Computed values

InLi5Te4 (I-42m, #121) | HSEsol | volume of the unit cell 535.0 Å³ | number of formula units Z 2
Cs3Hg2PdF9 (P-3m1) | r2SCAN | volume of the unit cell (Z = 1) 276.3 Å³
SbSe2 (Cmc21, #36) | r2SCAN+rVV10 | volume of the unit cell 1281 Å³ | number of formula units Z 16
O5RuW (C2/c, #15) | MACE-MPA-0 (machine-learned potential) | volume of the unit cell (Z = 4) 349.7 Å³
ordered Sn0.125Si0.875 (Cm, #8) | PET-OMat-S (machine-learned potential) | volume of the unit cell 352.5 Å³ | number of atoms in the cell 16
MgO2Sr2Te (P4/mmm, #123) | r2SCAN+rVV10 | volume of the unit cell (Z = 1) 116.2 Å³
BaNbCuAs2 (I-4m2) | AM05 | volume of the unit cell (10 atoms) 219.5 Å³
Cu3Ni2Pt (P-6m2, #187) | PBEsol | volume of the unit cell 71.26 Å³ | number of atoms in the cell 6
SrRh6SbAs3 (P-6m2) | r2SCAN | volume of the unit cell 182.2 Å³ | number of atoms in the cell 11
IrMnTi2 (Fm-3m, #225) | r2SCAN | volume of the unit cell (16 atoms) 222.9 Å³
KCaTi2O6 (P4/mmm) | r2SCAN | volume of the unit cell (10 atoms) 117.9 Å³
NbO4Ti (Cmmm, #65) | MACE-MPA-0 (machine-learned potential) | volume of the unit cell 138.3 Å³ | number of atoms in the cell 12 | volume per atom 11.52 Å³